DFT results

InGaP2S8 in P222 was studied in r2SCAN and r2SCAN+rVV10, where its max. EO coefficient rij equals 2.50 pm/V, its largest EO figure of merit n³r equals 19.6 pm/V and its maximum electro-optic figure of merit n³r/ε (ε along the field) equals 3.11 pm/V. GaS5ScSr2 in Cmc21 was studied in r2SCAN meta-GGA, where its max. EO coefficient rij equals 1.94 pm/V, its largest EO figure of merit n³r equals 23.0 pm/V and its maximum electro-optic figure of merit n³r/ε (ε along the field) equals 1.76 pm/V. CaSn3S4 in Pm was studied in r2SCAN and r2SCAN+rVV10, where its max. EO coefficient rij equals 10.9 pm/V, its largest EO figure of merit n³r equals 572 pm/V and its maximum electro-optic figure of merit n³r/ε (ε along the field) equals 13.7 pm/V. Within r2SCAN and r2SCAN+rVV10, Sr4BiAsO in I4mm is found to have a max. EO coefficient rij of 1.88 pm/V, a largest EO figure of merit n³r of 38.6 pm/V and a maximum electro-optic figure of merit n³r/ε (ε along the field) of 2.76 pm/V. ordered PbZr0.5Ti0.5O3 in P4mm was studied in r2SCAN meta-GGA, where its max. EO coefficient rij equals 28.5 pm/V, its largest EO figure of merit n³r equals 389 pm/V and its maximum electro-optic figure of merit n³r/ε (ε along the field) equals 6.05 pm/V. ordered Hg0.5Zn0.5S in P-4m2 was studied in r2SCAN meta-GGA, where its max. EO coefficient rij equals 11.4 pm/V, its largest EO figure of merit n³r equals 216 pm/V and its maximum electro-optic figure of merit n³r/ε (ε along the field) equals 12.9 pm/V. S4SiTl4 in Cc was studied in r2SCAN and r2SCAN+rVV10, where its max. EO coefficient rij equals 14.0 pm/V, its largest EO figure of merit n³r equals 275 pm/V and its maximum electro-optic figure of merit n³r/ε (ε along the field) equals 8.44 pm/V. Within r2SCAN and r2SCAN+rVV10, Cu4Te4Zr in I-42m is found to have a max. EO coefficient rij of 3.13 pm/V, a largest EO figure of merit n³r of 104 pm/V and a maximum electro-optic figure of merit n³r/ε (ε along the field) of 9.50 pm/V. Within r2SCAN and r2SCAN+rVV10, ordered In0.75Al0.25As in P-43m is found to have a max. EO coefficient rij of 2.75 pm/V, a largest EO figure of merit n³r of 99.8 pm/V, a maximum electro-optic figure of merit n³r/ε (ε along the field) of 7.34 pm/V and an index of refraction of 3.31. Within r2SCAN meta-GGA, aluminum(III) oxide (Al2O3) in Pna21 is found to have a max. EO coefficient rij of 0.33 pm/V, a largest EO figure of merit n³r of 1.71 pm/V and a maximum electro-optic figure of merit n³r/ε (ε along the field) of 0.15 pm/V. Ti3O3N2 in Cm was studied in r2SCAN meta-GGA, where its max. EO coefficient rij equals 6.57 pm/V, its largest EO figure of merit n³r equals 148 pm/V and its maximum electro-optic figure of merit n³r/ε (ε along the field) equals 4.75 pm/V.